Simulation summary

Formula  Symmetry  Theory  Result
C₁₄H₁₅ClO₂S  P1̄  r2SCAN+rVV10  elastic stiffness C45 -0.3 GPa; elastic stiffness C46 -1.0 GPa; elastic stiffness C56 0.8 GPa
Ba₅PI₅  C2/m  r2SCAN+rVV10  elastic stiffness C11 40.9 GPa; elastic stiffness C12 3.4 GPa; elastic stiffness C13 15.8 GPa; elastic stiffness C22 70.8 GPa; elastic stiffness C23 5.1 GPa; elastic stiffness C33 44.9 GPa